DFT (PBEsol) gives Ni2GeSi in Pmn21 a volume of the unit cell of 99.97 Å³ and a number of formula units Z of 2.
DFT (r2SCAN) gives T′-La<sub>2</sub>PdO<sub>4</sub> in #139 a cell volume (Z = 2) of 208.0 Å³.
DFT (PBEsol) predicts that Sc<sub>3</sub>Ga<sub>2</sub>N<sub>5</sub> in #12 has a unit cell volume of 210.9 Å³ and a number of formula units Z of 2.
DFT (PBEsol) gives K2AuCuSe2 in C2/m a volume of the conventional unit cell (12 atoms) of 364.4 Å³.
PBE0 gives Li(H<sub>2</sub>SeO<sub>3</sub>)(HSeO<sub>3</sub>) in #7 a cell volume of 276.2 Å³ and a number of atoms in the cell of 24.
DFT (r2SCAN) gives ordered PbTe<sub>0.5</sub>Se<sub>0.5</sub> in #166 a cell volume (hexagonal axes, 12 atoms) of 384.8 Å³.
MACE-MPA-0 (machine-learned potential) gives MnFe<sub>2</sub>Pt<sub>2</sub>Co<sub>5</sub> in #123 a conventional cell volume of 123.7 Å³ and a number of formula units Z of 1.
DFT (PBEsol) predicts that Ba2ErTaO6 in Fm-3m has a cell volume V (Z = 4) of 590.1 Å³.
DFT (PBEsol) predicts that w-BN in P63mc has a volume of the conventional unit cell (4 atoms) of 23.50 Å³.
DFT (PBE) predicts that ordered Zn<sub>0.5</sub>Cd<sub>0.5</sub>Ge<sub>0.5</sub>Si<sub>0.5</sub>O<sub>3</sub> in #146 has a unit-cell volume (hexagonal axes) of 320.5 Å³, a number of atoms in the cell of 30 and a volume per atom of 10.68 Å³.
MACE-MPA-0 (machine-learned potential) predicts that Pb<sub>2</sub>MgSe<sub>2</sub>Te in #71 has a unit cell volume (12 atoms) of 346.5 Å³ and a volume per atom of 28.87 Å³.
DFT (r2SCAN) gives NaMn<sub>2</sub>SbSe in #107 a unit cell volume (10 atoms) of 257.9 Å³.
GFN1-xTB (tight binding) predicts that ordered Sn<sub>0.6</sub>Ge<sub>0.1</sub>Si<sub>0.3</sub> in #160 has a conventional cell volume (hexagonal axes) of 873.0 Å³ and a number of atoms in the cell of 30.
DFT (r2SCAN) predicts that NaAgTcCl<sub>6</sub> in #163 has a unit cell volume of 430.4 Å³, a number of formula units Z of 2 and a volume per atom of 23.91 Å³.
DFT (r2SCAN) predicts that K3SF in Pm-3m has a cell volume V (5 atoms) of 126.3 Å³.
MACE-MPA-0 (machine-learned potential) gives ScMn<sub>3</sub>Cu<sub>12</sub> in #123 (remark: not the ground state) a conventional cell volume of 211.1 Å³, a number of atoms in the cell of 16 and a volume per atom of 13.19 Å³.